{"compound": "tetragonal CoCu₂Sc₂", "space_group": "I4/mmm", "method": "DFT-r2SCAN", "volume scaling exponent of the magnetic moment": 1.98, "K [GPa]": 107}